alpha-germanium monotelluride (-1.6% isotropic strain within the (0001) plane) was studied in r²SCAN, where its strain component in the direction normal to (0001) equals 2.054 %.
Within PBEsol, hexagonal close-packed titanium (+3% isotropic strain within the (0001) plane) is found to have a strain component in the direction normal to (0001) of -2.410 %.